We ran rev-vdW-DF2 on phosphorus pentaselenide (C2/m) (remark: without LO-TO splitting) and found that its highest-frequency Γ mode without LO–TO splitting is 341 cm-1.
We ran r2SCAN+rVV10 on C20H12ClNO4S (P-1) and found that its mean atomic volume is 10.3 Å3/atom.
When mobile holes (h⁺) in CsCO2N5 (C2/c) is calculated with r2SCAN + spin-orbit coupling (remark: The holes are so heavy that they may hop rather than move in bands, which the calculation assumes), the 300 K Seebeck coefficient when doped to 1e+18 carriers per cubic centimeter is 862 μV/K, the 300 K Seebeck coefficient when doped to 1e+19 carriers per cubic centimeter is 663 μV/K, the 300 K Seebeck coefficient when doped to 1e+20 carriers per cubic centimeter is 465 μV/K and the 300 K Seebeck coefficient when doped to 1e+21 carriers per cubic centimeter is 264 μV/K.
We ran r²SCAN on manganese iron germanide (MnFeGe) (I4mm) and found that its largest atom-resolved magnetic moment is 3.27 Bohr magnetons, its μ_0M_s is 1.65 T, its absolute spin polarisation at the Fermi level is 39 % and its energy advantage of parallel spin alignment over the best alternative arrangement is 68.6 meV per magnetic atom.
We ran r²SCAN on strontium zinc tantalate (P-3m1) and found that its conduction-band density-of-states effective mass is 0.88 m0, its effective conduction band density of states (300 K) is 2.1e+19 per cm³, its energy separation to the next conduction band is 0.14 eV, its hole effective mass mh* is 0.98 m0, its valence-band density-of-states effective mass is 8.2 m0 and its NV (300 K) is 5.9e+20 per cm³.
When Ba2In5Al3 (P-4m2) is calculated with MACE-MPA-0 (machine-learned potential), the mean atomic volume is 28.1 Å3/atom.
We ran r2SCAN+U+rVV10 on KNiIrCl6 (P312) and found that its CBM effective mass is 17.00 m0.
We ran r2SCAN+U+rVV10 on magnesium manganese bromide (MgMn2Br6) (C2/m) and found that its CBM effective mass is 2.00 m0.
We ran r²SCAN on AgBSe2 (I-42d) and found that its average partial charge on silver by Bader partitioning is 0.36 e, its average partial charge on boron by Bader partitioning is 0.79 e and its average partial charge on selenium by Bader partitioning is -0.58 e.
We ran r²SCAN on V4Cr5Al (P4/mmm) and found that its ratio of absorption cross-section to particle volume for a small sphere suspended in water at wavelengths of 400 to 700 nm is 7.2 μm²/μm³ and its ratio of absorption cross-section to particle volume for a small sphere suspended in water at wavelengths of 700 to 1350 nm is 6.2 μm²/μm³.
We ran r²SCAN on the Zr-Ti-Ga compound ZrTiGa (P4/nmm) and found that its ratio of absorption cross-section to particle volume for a small sphere suspended in water at wavelengths of 400 to 700 nm is 16 μm²/μm³ and its ratio of absorption cross-section to particle volume for a small sphere suspended in water at wavelengths of 700 to 1350 nm is 5.8 μm²/μm³.
When TbPd2Ga (Pnma) is calculated with r²SCAN, the elastic modulus c11 is 138 GPa, the elastic modulus c12 is 114 GPa, the elastic modulus c13 is 95.2 GPa, the elastic modulus c22 is 198 GPa, the elastic modulus c23 is 86.9 GPa and the elastic modulus c33 is 157 GPa.